Calculations on HgZnSe$_{2}$ (P$\bar{4}$m2, no. 115) with Stillinger-Weber (force field) yield a unit cell volume of 101.3 Å³, a number of formula units Z of 1 and a volume per atom of 25.32 Å³.
With HSE06, we obtain for ScCu$_{2}$YTe$_{2}$Se$_{2}$ (P3m1, no. 156) a unit cell volume of 202.7 Å³ and a number of formula units Z of 1.
Calculations on Sr2CuO2Cl2 (I4/mmm) with r2SCAN0 yield a unit cell volume (Z = 2) of 245.1 Å³.
Calculations on ScLa$_{5}$P$_{6}$ (C2/m, no. 12) with r2SCAN yield a unit cell volume (24 atoms) of 633.5 Å³.
Calculations on theta-Fe4Al13 (C2/m) with r2SCANh yield a unit cell volume (102 atoms) of 1462 Å³.
Calculations on FeOTe (Pmma) with r2SCAN+rVV10 yield a unit cell volume of 100.3 Å³ and a number of formula units Z of 2.
Calculations on Sr$_{4}$Sb$_{2}$S (I4/mmm, no. 139) with SevenNet-l3i5 (machine-learned potential) yield a unit cell volume of 516.5 Å³ and a number of atoms in the cell of 14.
Calculations on Na$_{2}$Cs$_{2}$SeTe (P4mm, no. 99) with HSE06 yield a unit cell volume of 223.5 Å³, a number of formula units Z of 1 and a volume per atom of 37.25 Å³.
Calculations on IrY$_{3}$ (Pnma, no. 62) with r2SCAN yield a unit cell volume of 434.6 Å³ and a number of atoms in the cell of 16.
With SevenNet-l3i5+D3(BJ) (machine-learned potential), we obtain for InSc$_{4}$N$_{5}$ (I4/mmm, no. 139) a unit cell volume of 231.0 Å³ and a number of formula units Z of 2.
Calculations on Cd$_{7}$S$_{4}$Te$_{2}$Se (Imm2, no. 44) with r2SCAN yield a unit cell volume of 795.4 Å³, a number of atoms in the cell of 28 and a volume per atom of 28.41 Å³.
With r2SCAN+U+rVV10, we obtain for CuMgO10Se3Te (#2) a unit cell volume (32 atoms) of 428.5 Å³.
Calculations on YBa$_{5}$C$_{6}$ (C2/m, no. 12) with PET-OMAD-S (machine-learned potential) yield a unit cell volume (24 atoms) of 524.2 Å³.
Calculations on Re$_{4}$Si$_{7}$ (Cm, no. 8) with PBE0 yield a unit cell volume (Z = 4) of 596.2 Å³ and a volume per atom of 13.55 Å³.
Calculations on SnCuGe$_{2}$O$_{6}$ (R3, no. 146) with rVV10 yield a unit cell volume (hexagonal axes, Z = 3) of 362.8 Å³.
Calculations on GaY$_{3}$La$_{2}$Se$_{4}$ (Cm, no. 8) with PET-OMAD-S (machine-learned potential) yield a unit cell volume (Z = 2) of 507.3 Å³.